Q: What does DFT-r2SCAN give for MoMnAl2 [P4mm]?
A: The θCW is -57 K.

Task: estimate the DFT-r2SCAN result for BaAg3Sn2 [C2/m].
Answer: mean atomic volume 26 Å^3/atom

Q: What does DFT-r2SCAN give for a (100) slab of BiSb3Se6 [P2_1/m] (11.4 Å film)?
A: The specific surface energy is 0.2 J/m2.

Task: estimate the DFT-r2SCAN result for Sr3Al5 [P63/mmc].
Answer: g(EF) 0.35 per eV per atom

Task: estimate the r2SCAN+rVV10 result for KScSnBr6 [P-31c].
Answer: Vzz at the K nucleus 0.009 ×10²¹ V/m², K quadrupolar asymmetry parameter ηQ 0.00, magnitude of the K quadrupole coupling constant 0.013 MHz, position of the highest-frequency peak in the potassium NQR spectrum 0.007 MHz, Vzz at the Sc nucleus -0.159 ×10²¹ V/m² and Sc quadrupolar asymmetry parameter ηQ 0.00

Q: What does r2SCAN+rVV10 give for Na2Mn2PaSe6 [C2/m]?
A: The calculated SOC-corrected band gap is 0.00 eV.

Q: What does DFT-r2SCAN give for CeFe4Sb12 [Im-3]?
A: The spin polarization at the Fermi level is 100 %.

Q: What does DFT-r2SCAN give for ZrTi2N4 [Pnma]?
A: The net magnetization is 0.0 Bohr magnetons per atom.